First-principles data

Within PBEsol, Sc2Ir2Zn in Immm (on the lattice of Sc2Co2Zn) is found to have a DOS near E_F (about ±0.2 eV) of 0.578 states/eV per atom. ZnRhSi₂ in P4/nmm (uniaxial [010] strain of +4.5%, laterally clamped) was studied in PBEsol, where its DOS near E_F (about ±0.2 eV) equals 0.312 states/eV per atom, its E(ε) − E(0) equals 15.55 meV/atom and its uniaxial stress σ (positive in tension) equals 7.540 GPa. Ti₄MnCu₃ in P4/mmm was studied in r²SCAN+rVV10, where its DOS near E_F (about ±0.2 eV) equals 0.703 states/eV per atom, its spin polarisation near the Fermi level equals 3.31 % and its maximum spin magnetic moment on a single atom equals 0.815 μB. the L12 FePd₃(311) surface in Pm3̄m (3.5 Å thick layer) was studied in r2SCAN, where its DOS near E_F (about ±0.2 eV) equals 0.616 states/eV per atom, its spin polarisation near the Fermi level equals -44.67 % and its maximum spin magnetic moment on a single atom equals 3.631 μB. the FeCo₃Ge(001) surface in Cmcm (4.0 Å thick layer) was studied in PBEsol, where its DOS near E_F (about ±0.2 eV) equals 1.038 states/eV per atom and its maximum spin magnetic moment on a single atom equals 2.792 μB. Within HSE06, CaRhCu₄ in F4̄3m (lattice parameters set to CaAgCu₄ values) is found to have a DOS near E_F (about ±0.2 eV) of 0.299 states/eV per atom. La₂Sc₂AlN₅ in R3m was studied in PBEsol, where its DOS near E_F (about ±0.2 eV) equals 0.113 states/eV per atom. Pt₃Pd in I4/mmm ((001)-plane biaxial strain: +3%) was studied in HSE06, where its DOS near E_F (about ±0.2 eV) equals 1.076 states/eV per atom, its ⟨v_F⟩ equals 3.578 10⁵ m/s, its E(ε) − E(0) equals 4.005 meV/atom and its mean in-plane stress σ_∥ (positive = tensile) equals 1.857 GPa. HfCu₃S₄ in P4̄3m was studied in r²SCAN+SOC (remark: doubtful: the average over energy may be far from the value at the Fermi level itself, and can even change the other way), where its DOS near E_F (about ±0.2 eV) equals 0.994 states/eV per atom. D022 TaPd₃ in I4/mmm was studied in LDA (VWN), where its DOS near E_F (about ±0.2 eV) equals 0.370 states/eV per atom and its ⟨v_F⟩ equals 5.190 10⁵ m/s. Within r2SCAN, Sc₅Ni₃ in P4/mmm is found to have a DOS near E_F (about ±0.2 eV) of 0.882 states/eV per atom. Within OFR2, Ti₃Mo in Amm2 is found to have a DOS near E_F (about ±0.2 eV) of 1.342 states/eV per atom and a ⟨v_F⟩ of 2.463 10⁵ m/s. Within OFR2, Ir₂Co₄Pt in Imm2 is found to have a DOS near E_F (about ±0.2 eV) of 1.190 states/eV per atom, a spin polarisation near the Fermi level of -16.14 % and a maximum spin magnetic moment on a single atom of 1.719 μB. NiCu₂Sn₄ in C2/m (uniaxial [001] strain of +2%, laterally clamped) was studied in HSE06, where its DOS near E_F (about ±0.2 eV) equals 0.287 states/eV per atom. CoNi₄Pd₃ in Cmmm was studied in HSE06, where its DOS near E_F (about ±0.2 eV) equals 0.298 states/eV per atom, its spin polarisation near the Fermi level equals -35.69 % and its maximum spin magnetic moment on a single atom equals 2.406 μB. Within SCAN+rVV10, CaPdAg₄ in F4̄3m ((111) biaxial strain, ε_∥ = +1%, ε_⊥ = 0) is found to have a DOS near E_F (about ±0.2 eV) of 0.258 states/eV per atom, an E(ε) − E(0) of 2.180 meV/atom and a mean in-plane stress σ_∥ (positive = tensile) of 1.851 GPa. Sc₂RuNi in P4/mmm (under 20 GPa pressure) was studied in r2SCAN (remark: doubtful), where its DOS near E_F (about ±0.2 eV) equals 0.366 states/eV per atom and its ⟨v_F⟩ equals 4.401 10⁵ m/s. Within HISS, W₅Ag in Cmmm ((001)-plane biaxial strain: +1%) is found to have a DOS near E_F (about ±0.2 eV) of 0.529 states/eV per atom, an E(ε) − E(0) of 5.383 meV/atom and a mean in-plane stress σ_∥ (positive = tensile) of 5.054 GPa. Within r2SCAN, RuAgCu₂ in P2/m ((001)-plane biaxial strain: +2.4%) is found to have a DOS near E_F (about ±0.2 eV) of 0.459 states/eV per atom, a ⟨v_F⟩ of 4.931 10⁵ m/s, an E(ε) − E(0) of 16.34 meV/atom and a mean in-plane stress σ_∥ (positive = tensile) of 7.632 GPa. Within r2SCAN, Sn2Te in P63/mmc is found to have a DOS near E_F (about ±0.2 eV) of 0.439 states/eV per atom, a ħω_p (directional average) of 6.077 eV, an ω_p (basal plane) of 6.376 eV, an unscreened plasma frequency along c of 5.431 eV, a mean ρ_0 × λ over crystal directions of 14.35 10⁻¹⁶ Ω m² and a resistivity–mean free path product in the basal plane of 12.75 10⁻¹⁶ Ω m². Ag2SiSn in P4/mmm (on the lattice of Ag2GaSn) was studied in HISS, where its DOS near E_F (about ±0.2 eV) equals 0.297 states/eV per atom. Within WC, Ni₇Pd₂ in P6̄2m is found to have a DOS near E_F (about ±0.2 eV) of 1.873 states/eV per atom, a spin polarisation near the Fermi level of -79.02 % and a maximum spin magnetic moment on a single atom of 0.763 μB. MgSn₃S₂Se₂ in R3m was studied in r2SCAN, where its DOS near E_F (about ±0.2 eV) equals 0.024 states/eV per atom. Au2In2Sb in P-3m1 was studied in LDA (remark: doubtful), where its DOS near E_F (about ±0.2 eV) equals 0.368 states/eV per atom. Within vdW-DF, LaNi₂B₂C in I4/mmm (lattice parameters set to LaIr₂B₂C values) is found to have a DOS near E_F (about ±0.2 eV) of 0.480 states/eV per atom. Within PBEsol, delafossite RhPdO₂ is found to have a DOS near E_F (about ±0.2 eV) of 0.167 states/eV per atom and a ⟨v_F⟩ of 5.255 10⁵ m/s. AlB2-type HfB2 in P6/mmm was studied in WC, where its DOS near E_F (about ±0.2 eV) equals 0.094 states/eV per atom. Within r2SCAN, UGe₃ in Pm3̄m is found to have a DOS near E_F (about ±0.2 eV) of 0.840 states/eV per atom, a ⟨v_F⟩ of 3.401 10⁵ m/s, a Hill-averaged shear modulus G_H of 63.39 GPa, a VRH-averaged elastic modulus E of 160.9 GPa, an elastic stiffness constant C11 of 180.3 GPa and an elastic stiffness constant C12 of 83.97 GPa. Ir3B2 in Imma (-1.5% uniaxial strain along [001]) was studied in BEEF-vdW, where its DOS near E_F (about ±0.2 eV) equals 0.369 states/eV per atom. Ru2RhAl4 in R-3m was studied in PBEsol, where its DOS near E_F (about ±0.2 eV) equals 0.412 states/eV per atom, its Hill-averaged shear modulus G_H equals 67.04 GPa, its VRH-averaged elastic modulus E equals 178.0 GPa, its elastic stiffness constant C11 equals 288.7 GPa, its elastic stiffness constant C12 equals 124.5 GPa and its elastic stiffness constant C13 equals 108.4 GPa. BaAg₂GaGe in I4̄m2 was studied in r2SCAN, where its DOS near E_F (about ±0.2 eV) equals 0.487 states/eV per atom, its ħω_p (directional average) equals 5.143 eV, its ω_p (basal plane) equals 5.874 eV, its unscreened plasma frequency along c equals 3.214 eV, its mean ρ_0 × λ over crystal directions equals 13.65 10⁻¹⁶ Ω m² and its resistivity–mean free path product in the basal plane equals 10.57 10⁻¹⁶ Ω m². Within HSE06, PbGe₃C₂ in P3m1 ((112̄0)-plane biaxial strain: -2.25%) is found to have a DOS near E_F (about ±0.2 eV) of 0.077 states/eV per atom.